Simulation summary

Within PET-OMat-S (machine-learned potential), V5SnN6 in C2/m, #12 is found to have a unit cell volume (Z = 2) of 229.9 Å³. Within optPBE-vdW, MgMoN2 in P63/mmc is found to have a unit cell volume (8 atoms) of 78.87 Å³ and a volume per atom of 9.859 Å³. Within DFT-HSE06, Ag2CuPbTe4 in I-42m, #121 is found to have a unit cell volume of 507.8 Å³, a number of atoms in the cell of 16 and a volume per atom of 31.74 Å³. Ti6MoSn in Pm-3, #200 was studied in DFT-r2SCAN, where its unit cell volume equals 138.0 Å³, its number of atoms in the cell equals 8 and its volume per atom equals 17.24 Å³.